Simulation summary

Compound; Symmetry; Case; Functional; Lowest zone-center optical phonon frequency (negative if imaginary) [cm⁻¹]
TiIrCoAl; F-43m; external pressure of 16 GPa; r²SCAN; 219.5
MnGaGe; P4/nmm; [110], [001] shear strain component = +0.75%; GGA-PBEsol; 100.1